K3Sc2AlSb3H3 (R3), at the lattice parameters of Rb3Sc2AlSb3H3 by r²SCAN -> lowest optical phonon at the zone centre (negative if imaginary) 32.36 cm⁻¹, mean electronic relative permittivity 5.750, long-wavelength refractive index (mean over directions) 2.398
Na3SbO4 (P2/c), free holes by HSE06 with spin–orbit coupling (remark: The holes are so heavy that they may hop rather than move in bands, which the calculation assumes) -> Seebeck coefficient at 300 K (doping 1e+18 per cm³) 808 μV/K, Seebeck coefficient at 300 K (doping 1e+19 per cm³) 610 μV/K, Seebeck coefficient at 300 K (doping 1e+20 per cm³) 411 μV/K, Seebeck coefficient at 300 K (doping 1e+21 per cm³) 212 μV/K
PCl3 (P-1) by G0W0+BSE -> binding energy of the lowest direct exciton 1.643 eV, energy of the lowest bright exciton 4.324 eV, refractive index at 589 nm with excitons 1.829
V12Fe3Ni (Pmmm) by r²SCAN -> elastic constant (C44) 72.0 GPa, elastic constant (C55) 78.3 GPa, elastic constant (C66) 76.0 GPa
Mg2Sb (P4/nmm) by r²SCAN -> resistivity times mean free path along worst axis 24.7 ×10⁻¹⁶ Ω m²
TlCrTeO6 (P-31c) by r²SCAN -> electrons per atom (filled shells, Te 5s) 0.7, band centre from the valence band top (filled shells, Te 5s) -10.45 eV, electrons per atom (filled shells, Te 5p) 1.3, band centre from the valence band top (filled shells, Te 5p) -6.42 eV, electrons per atom (filled shells, O 2p) 5.0, band centre from the valence band top (filled shells, O 2p) -3.73 eV
C6H4BrNO (P21) by rVV10 -> lowest optical phonon at the zone centre (negative if imaginary) 31.80 cm⁻¹
CeHfSbO6 (P312), temperature: 300 by Boltzmann equation in the hybrid HSE06 (remark: without scattering by spins) -> mean lattice thermal conductivity at 300 K by the Boltzmann equation in HSE06 6.99 W/(m K), lattice thermal conductivity in its worst direction at 300 K by the Boltzmann equation in HSE06 5.49 W/(m K), ratio of the best direction's lattice thermal conductivity to the worst's at 300 K by the Boltzmann equation in HSE06 1.41
SnGe6Se3Te4 (R3m) by r2SCAN+rVV10 -> volume 25.9 Å³ per atom
ordered Mg0.75Hg0.25Se (P-43m) by r2SCAN+rVV10 -> shear modulus 15.8 GPa, Young's modulus 43.0 GPa, Poisson ratio 0.36, density 4.58 g/cm³, hydrostatic bulk modulus 51.1 GPa, universal anisotropy index 1.3
La2Ni4Ge3As (P4mm) by r²SCAN -> states at the Fermi level per eV per atom of its element (La 5d) 0.70, states at the Fermi level per eV per atom of its element (La 4f) 0.078, states at the Fermi level per eV per atom of its element (Ni 3d) 0.77, states at the Fermi level per eV per atom of its element (Ge 4s) 0.044, states at the Fermi level per eV per atom of its element (Ge 4p) 0.38, states at the Fermi level per eV per atom of its element (As 4s) 0.032
CsLiSnCl6(11-20) (P312), 13.0 Å thick by sX-LDA -> calculated smallest direct gap 2.552 eV